At the r²SCAN level, alpha-copper gallium oxide shows a d_NN(Cu–O) of 1.85 Å and a d_NN(Ga–O) of 1.99 Å. According to r²SCAN, monoclinic Mg4NiBi (space group C2/c) has a d_NN(Mg–Ni) of 2.55 Å and a d_NN(Mg–Bi) of 3.03 Å. At the r2SCAN+rVV10 level, tetragonal Ag2AuAsSe4 (space group I-4) shows a d_NN(As–Se) of 2.39 Å, a d_NN(Au–Se) of 2.56 Å and a d_NN(Ag–Se) of 2.61 Å. According to r²SCAN, monoclinic La4PdSn (space group P21/m) has a d_NN(La–Pd) of 2.83 Å and a d_NN(La–Sn) of 3.31 Å. According to r²SCAN, HgZn(AsO4)(OH) (space group Pnma) has a d_NN(H–O) of 0.97 Å, a d_NN(As–O) of 1.69 Å, a d_NN(Zn–O) of 2.04 Å and a d_NN(Hg–O) of 2.10 Å. At the r2SCAN+rVV10 level, rhombohedral KErS2 (space group R-3m) shows a d_NN(Er–S) of 2.73 Å and a d_NN(K–S) of 3.15 Å. At the r2SCAN+U level, monoclinic RaMn(SO4)2 (space group C2/m) shows a d_NN(S–O) of 1.45 Å, a d_NN(Mn–O) of 2.11 Å and a d_NN(Ra–O) of 2.83 Å. According to r²SCAN, trigonal ordered ZrNi2In0.5Al0.5 (space group P-3m1) has a d_NN(Ni–Al) of 2.50 Å, a d_NN(Ni–In) of 2.53 Å and a d_NN(Zr–Ni) of 2.62 Å. At the r²SCAN level, tetragonal Y3Ni2Pd (space group P4/mmm) shows a d_NN(Y–Ni) of 2.92 Å and a d_NN(Y–Pd) of 3.01 Å. At the r²SCAN level, cubic Ba2IrO6 (space group Fm-3m) shows a d_NN(Ir–O) of 1.87 Å and a d_NN(Ba–O) of 2.90 Å. At the r²SCAN level, tetragonal Sr2LaPd (space group P4/nmm) shows a d_NN(La–Pd) of 2.99 Å, a d_NN(Sr–Pd) of 3.07 Å and a minimum Sr–Sr interatomic distance of 4.22 Å. According to r²SCAN, tetragonal CuFeS2 (copper iron sulfide) (space group I-42d) has a d_NN(Fe–S) of 2.26 Å and a d_NN(Cu–S) of 2.28 Å. At the r2SCAN+U+rVV10 level, monoclinic TlCoInCl6 (space group C2) shows a d_NN(Co–Cl) of 2.45 Å, a d_NN(In–Cl) of 2.52 Å and a d_NN(Tl–Cl) of 3.15 Å. According to r²SCAN, hexagonal ordered HfAs0.5P0.5 (space group P63/mmc) has a d_NN(Hf–P) of 2.56 Å and a d_NN(Hf–As) of 2.76 Å. At the r2SCAN+U level, monoclinic Na3CeBr6 (space group C2) shows a d_NN(Ce–Br) of 2.92 Å and a d_NN(Na–Br) of 2.94 Å. At the r2SCAN+rVV10 level, rhombohedral SrTeO3 (strontium tellurite) (space group R-3) shows a d_NN(Te–O) of 1.88 Å and a d_NN(Sr–O) of 2.48 Å. At the r²SCAN level, tetragonal Ba2Ca4N (space group I4/mmm) shows a d_NN(Ca–N) of 2.36 Å and a d_NN(Ba–Ca) of 4.06 Å. At the r²SCAN level, orthorhombic TaV6W5 (space group Immm) shows a d_NN(V–W) of 2.65 Å and a d_NN(Ta–V) of 2.68 Å. According to r²SCAN, Mg2Ag2Ga3 (space group C2/m) has a minimum Ga–Ga interatomic distance of 2.56 Å, a d_NN(Ag–Ga) of 2.61 Å and a d_NN(Mg–Ag) of 2.90 Å. At the r²SCAN level, Sr4CuAgN2 (space group Amm2) shows a d_NN(Sr–N) of 2.56 Å and a d_NN(Cu–Ag) of 2.85 Å. At the r2SCAN+rVV10 level, triclinic C6H4F8N2P4 (space group P-1) shows a d_NN(C–H) of 1.08 Å, a minimum C–C interatomic distance of 1.39 Å, a d_NN(C–N) of 1.44 Å and a d_NN(P–F) of 1.59 Å. According to r²SCAN, tetragonal Sc5CoPd4 (space group P4/mmm) has a d_NN(Sc–Co) of 2.76 Å and a d_NN(Sc–Pd) of 2.83 Å. According to r²SCAN, CsRb14Tl27 (space group P-62m) has a minimum Tl–Tl interatomic distance of 3.12 Å, a d_NN(Rb–Tl) of 3.77 Å and a d_NN(Cs–Tl) of 4.25 Å. According to r2SCAN+rVV10, tetragonal Zr3Se2 (space group I4/mmm) has a d_NN(Zr–Se) of 2.74 Å. According to r²SCAN, HoTm2YN4 (space group P2/m) has a d_NN(Tm–N) of 2.40 Å, a d_NN(Ho–N) of 2.42 Å and a d_NN(Y–N) of 2.43 Å. According to r²SCAN, monoclinic NaTl2PuF6 (space group C2/m) has a d_NN(Pu–F) of 2.26 Å, a d_NN(Na–F) of 2.28 Å and a d_NN(Tl–F) of 2.71 Å. At the r²SCAN level, RhPd14Sb (space group Amm2) shows a minimum Pd–Pd interatomic distance of 2.76 Å, a d_NN(Pd–Sb) of 2.76 Å and a d_NN(Rh–Pd) of 2.76 Å. According to r2SCAN+U+rVV10, RbTl2TiI6 (space group P1) has a d_NN(Ti–I) of 2.82 Å, a d_NN(Tl–I) of 3.42 Å and a d_NN(Rb–I) of 3.48 Å. At the r²SCAN level, orthorhombic CuMg3O4 (space group Cmmm) shows a d_NN(Cu–O) of 1.97 Å and a d_NN(Mg–O) of 2.04 Å. According to r2SCAN+rVV10, rhombohedral Na4BaBi2 (space group R-3m) has a d_NN(Na–Bi) of 3.10 Å and a d_NN(Ba–Bi) of 3.77 Å. According to r²SCAN, tetragonal CeCdAsN (space group P4/nmm) has a d_NN(Ce–N) of 2.32 Å and a d_NN(Cd–As) of 2.76 Å. At the r²SCAN level, monoclinic LaMg3Ir (space group P21/m) shows a d_NN(Mg–Ir) of 2.73 Å and a d_NN(La–Ir) of 2.77 Å.